[r2SCANh] antifluorite dipotassium monoxide: unit-cell volume (Z = 4) = 256.0 Å³
[LDA] ZnZrMg [#129]: unit-cell volume (Z = 2) = 110.7 Å³
[r2SCAN] ZnHf2N [#166]: unit-cell volume (hexagonal axes, Z = 3) = 184.6 Å³
[HSE06] tricesium bismuthide [#225]: unit-cell volume (Z = 4) = 834.7 Å³
[PBE] Ag2Na2OTe [Cmm2]: unit-cell volume (Z = 2) = 347.2 Å³
[r2SCAN] PdPbGe [P213]: unit-cell volume (12 atoms) = 270.0 Å³
[PBEsol] L12 yttrium trialuminide: unit-cell volume (Z = 1) = 75.26 Å³
[HISS+SOC] CoZr2 [#140]: unit-cell volume = 220.1 Å³, number of atoms in the cell = 12
[PBEsol] NbTaLu2O8 [#82]: unit-cell volume (24 atoms) = 280.7 Å³, volume per atom = 11.70 Å³
[r2SCAN+rVV10] Ag6ClF2 [#164]: unit-cell volume (Z = 1) = 143.7 Å³
[SevenNet-0 (machine-learned potential)] AlAu2CaS4 [#121]: unit-cell volume (16 atoms) = 331.5 Å³
[rev-vdW-DF2] 2H-MoTe2 [P63/mmc]: unit-cell volume = 153.8 Å³, number of atoms in the cell = 6
[WC] AlCoMnNb [#216]: unit-cell volume (Z = 4) = 205.8 Å³
[r2SCAN] Ga4Ba [#139]: unit-cell volume = 223.5 Å³, number of formula units Z = 2
[PET-OMat-S+D3(BJ) (machine-learned potential)] CuAu-ordered GaP0.5As0.5: unit-cell volume = 86.06 Å³, number of atoms in the cell = 4, volume per atom = 21.51 Å³
[r2SCAN] Pd2P [#225]: unit-cell volume = 184.2 Å³, number of atoms in the cell = 12
[HSE06] anti-K2NiF4-type Bi2Ba4O: unit-cell volume = 523.2 Å³, number of atoms in the cell = 14
[PBEsol] hcp copper [#194]: unit-cell volume (2 atoms) = 22.71 Å³
[PBEsol] AlScN2 [#166]: unit-cell volume (hexagonal axes) = 233.8 Å³, number of formula units Z = 6
[MACE-MPA-0 (machine-learned potential)] IrTa3Si4 [#6] (remark: doubtful: it relaxed to a cell whose proportions differ from the given one's by over 8%): unit-cell volume (8 atoms) = 120.7 Å³
[SCAN] Sn3Si4Ge [Cm]: unit-cell volume = 407.7 Å³, number of formula units Z = 2, volume per atom = 25.48 Å³
[LDA] ZnAg2GeS2Se2 [#42]: unit-cell volume (32 atoms) = 713.8 Å³
[HSE06] SnIn [#2]: unit-cell volume (Z = 1) = 53.98 Å³
[TM] ZrTiN [Cmmm]: unit-cell volume = 169.7 Å³, number of formula units Z = 4